Simulation summary

monoclinic magnesium cadmium tin oxide Mg2CdSn3O6 in Cm by DFT-HSE06 -> unit cell volume 418.4 Å³, number of atoms in the cell 24, volume per atom 17.43 Å³